First-principles data

hexagonal ordered LaBr1.5Cl1.5 in #174 was studied in PBEsol ΔSCF estimate, where its Ce(III) 5d level depth below EC (est.) equals 0.53 eV.

Within PBEsol, at the ground state's structure, M-type LuTaO4 in C2/c is found to have a Ce(III) 5d level depth below EC (est.) of 0.06 eV.